Computed values

compound, symmetry, method, result
CsCl-type TaMo, -, PET-OMat-S (machine-learned potential), volume of the conventional unit cell (2 atoms) 33.69 Å³
VCr7, #139, DFT-PBEsol, volume of the unit cell (16 atoms) 181.2 Å³
CoBe2H5, #79, DFT-r2SCAN, volume of the unit cell (16 atoms) 92.32 Å³
Tc6CoIr3, #11, DFT-r2SCAN, unit cell volume 275.6 Å³; number of atoms in the cell 20; volume per atom 13.78 Å³